Computed values

We ran DFT-r2SCAN on Ta2SiB (P63/mmc) (on the lattice of Ta2GaB) and found that its resistivity from phonons at 300 K (in the basal plane) is 13.87 μΩ cm, its resistivity from phonons at 300 K (along c) is 18.73 μΩ cm, its electron-phonon coupling constant λ is 0.362 and its electrons' mean free path at 300 K is 9.623 nm. When La2WO6 (P2_12_12_1, orthorhombic) is calculated with r2SCAN+U, the mean surface energy of the equilibrium shape is 0.74 J/m², the share of the equilibrium shape on its main form of face is 60 %, the flatness of the equilibrium shape is 1.13, the elongation of the equilibrium shape is 1.08, the sphericity of the equilibrium shape is 0.86 and the formation energy of a 5 nm particle is -3.154 eV per atom.